According to DFT (r2SCAN), TiPdSb in P-62m has a plasma frequency of 0.87 eV, a Fermi velocity v_F (rms) of 2.02 ×10⁵ m/s, a ρλ of 151 ×10⁻¹⁶ Ω m², a ħω_p,min of 0.86 eV, a largest principal plasma frequency of 0.90 eV and an electrical resistivity times electron mean free path (ρ·λ) for transport along the best axis of 142 ×10⁻¹⁶ Ω m².